Simulation summary

compound	space group	method	result
TiTa2Mn3	P4/mmm	r2SCAN meta-GGA	unit cell volume 82.80 Å³; number of formula units Z 1
body-centered cubic gold	-	DFT (PBE)	unit cell volume 36.60 Å³; number of atoms in the cell 2
phosphorus	Cmme	rev-vdW-DF2	unit-cell volume 73.32 Å³; number of atoms in the cell 4
zirconium ruthenium silicide (ZrRu4Si3)	P4/mmm	MACE-MPA-0 (machine-learned potential)	unit cell volume (8 atoms) 110.3 Å³
indium telluride (In2Te)	Cmcm	PET-OMAD-S (machine-learned potential)	volume of the unit cell (12 atoms) 360.8 Å³
lutetium copper sulfide (LuCuS2)	Pnma	r2SCAN meta-GGA	volume of the conventional unit cell (16 atoms) 315.0 Å³
Sr6CuAu2	Pnnm	r2SCAN meta-GGA	unit cell volume 744.8 Å³; number of formula units Z 2; volume per atom 41.38 Å³
La6Pd16In7	Fm-3m	r2SCAN meta-GGA	conventional cell volume (Z = 4) 2381 Å³